phonons at Γ and the response to a field (r2SCAN) run on LaPN2 (C2/c, monoclinic) finished: static permittivity, as AMSET was given it = 15.3, polar phonon's effective energy = 49 meV
phonons at Γ and the response to a field (r2SCAN+rVV10) run on CdTe3 (C2/c, monoclinic), temperature: 600, bands: hse06, carriers: holes, doping: 19 finished: static permittivity, as AMSET was given it = 118.5, polar phonon's effective energy = 11 meV
phonons at Γ and the response to a field (r2SCAN) run on orthorhombic perovskite CaZrO3 finished: static permittivity, as AMSET was given it = 37.6, polar phonon's effective energy = 73 meV
phonons at Γ and the response to a field (r2SCAN) run on MgZrN2 (I41/amd, tetragonal) finished: static permittivity, as AMSET was given it = 51.1, polar phonon's effective energy = 80 meV